Calculated properties

Within SevenNet-0 (machine-learned potential), TiMo2NiSi4 (Pm) (remark: doubtful: it relaxed to a cell whose proportions differ from the given one's by over 8%) is found to have a volume of the unit cell (8 atoms) of 110.0 Å³. Within r²SCAN, TbPt7Ge2 (I4/mmm) is found to have a volume of the unit cell (Z = 2) of 337.0 Å³ and a volume per atom of 16.85 Å³. SrBiO3 (P21/c) was studied in r²SCAN, where its volume of the unit cell equals 309.6 Å³, its number of atoms in the cell equals 20 and its volume per atom equals 15.48 Å³. Within rVV10, Cu2Te3 (R-3m) is found to have a volume of the unit cell (hexagonal axes, Z = 3) of 355.1 Å³ and a volume per atom of 23.68 Å³. BaSnO2 (P4mm) was studied in LDA (remark: doubtful: it relaxed to a cell whose proportions differ from the given one's by over 8%), where its volume of the unit cell (4 atoms) equals 69.49 Å³. Within PBEsol, GaB3N2As2 (Amm2) is found to have a volume of the unit cell of 179.9 Å³, a number of formula units Z of 2 and a volume per atom of 11.24 Å³. Within PBEsol, SrHfPb2O6 (P4mm) is found to have a volume of the unit cell (Z = 1) of 147.2 Å³ and a volume per atom of 14.72 Å³. Within r²SCAN, Cs4Sn2Br3Cl9 (Amm2) is found to have a volume of the unit cell of 1198 Å³ and a number of formula units Z of 2. Within r²SCAN, In2HfBr2I4 (C2/m) is found to have a volume of the unit cell of 695.0 Å³ and a number of formula units Z of 2. Within r²SCAN, CaTaN2 (R-3m) is found to have a volume of the unit cell (hexagonal axes, 12 atoms) of 144.5 Å³. LiInSnO4 (Pmc21) was studied in PBEsol, where its volume of the unit cell equals 163.8 Å³ and its number of formula units Z equals 2. Zn2Si (Fm-3m) was studied in vdW-DF3-opt1, where its volume of the unit cell equals 198.1 Å³ and its number of atoms in the cell equals 12. Sc2Pd12Ge7 (P-6) was studied in r²SCAN, where its volume of the unit cell (21 atoms) equals 335.2 Å³. Within HSEsol, Mg8Hg3SnTe12 (Cm) is found to have a volume of the unit cell of 1621 Å³, a number of atoms in the cell of 48 and a volume per atom of 33.77 Å³. Within PBE, WAs (I41md) is found to have a volume of the unit cell (8 atoms) of 132.3 Å³. Within r²SCAN, TiWGe (P4/nmm) is found to have a volume of the unit cell (6 atoms) of 92.01 Å³ and a volume per atom of 15.33 Å³.